First-principles data

orthorhombic Nb₂C(110) slab (space group Pbcn, orthorhombic) by r²SCAN => work function 3.04 eV
cubic Gd₃ScO(110) slab (space group Pm3̄m, cubic), terminated by GdScO over 2 Gd by r²SCAN => work function 2.76 eV
hexagonal FeGe(202̄1) slab by r²SCAN => work function 4.52 eV
Ta2Pd (space group Fmmm), (117) surface by r²SCAN => work function 4.18 eV
CuRuO4 (space group Pnc2), (010) surface by r²SCAN => work function 6.27 eV
CoTe3 (space group P-31m), (10-10) surface, no spin by r²SCAN+rVV10 => work function 4.97 eV
rhombohedral Y₆SbO₁₂(0001) slab (space group R3̄, rhombohedral), terminated by 3 O over 3 O and 3 Y by r²SCAN => work function 6.29 eV
Cr4CoAl3 (space group P4/mmm), (102) surface by r²SCAN => work function 4.08 eV
orthorhombic Fe₂Pd(103) slab (space group Immm, orthorhombic) by r²SCAN => work function 4.43 eV
orthorhombic Hf₃Cu₄Si₄(121) slab (space group Immm, orthorhombic), terminated by Cu over Si by r²SCAN => work function 4.38 eV
infinite-layer LaNiO₂(100) slab, terminated by NiO over LaO by r²SCAN => work function 4.45 eV
orthorhombic YScNi₂Al(101) slab (space group Imm2, orthorhombic), terminated by Al over Sc by r²SCAN => work function 3.89 eV
orthorhombic Fe₃N(010) slab (space group C222₁, orthorhombic), terminated by N over 2 Fe by r²SCAN => work function 4.18 eV
La3FeSiS7 (space group P63), (11-20) surface, ending in La over La and S by r²SCAN => work function 2.27 eV
monoclinic CoNi₅(001) slab (space group C2/m, monoclinic), terminated by Ni over Ni, Ni and Co by r²SCAN => work function 4.51 eV
ScPtCu2 (space group I4/mmm), (111) surface by r²SCAN => work function 4.03 eV
L12 YPd₃(111) slab, thickness t = 9.4 Å by GGA-PBEsol => work function 4.15 eV
WPt3Ni, (010) film, about 14 Å thick (on the ordered crystal's own axes) by HSE06 => work function 5.25 eV
monoclinic Ho₂W₂C₃(101̄) slab (space group C2/m, monoclinic) by r²SCAN => work function 3.45 eV
orthorhombic Hf₆In₅Sb(010) slab (space group Cmmm, orthorhombic), thickness t = 13.2 Å by mBEEF => work function 3.97 eV
Ca8Al3 (space group P-1), (010) surface, ending in Ca over Ca2Al by r²SCAN => work function 2.71 eV
Ca3Ru2O7 (space group Cmc21), (100) surface by r²SCAN => work function 2.58 eV
orthorhombic Pd₃Bi(010) slab (space group Pmma, orthorhombic), terminated by 2 Pd over PdBi by r²SCAN => work function 4.52 eV
Ba₃Zn₂Ge₄, (110)-oriented film, around 8 Å in thickness, indices relative to the ordered structure's axes by GGA-PBEsol => work function 3.04 eV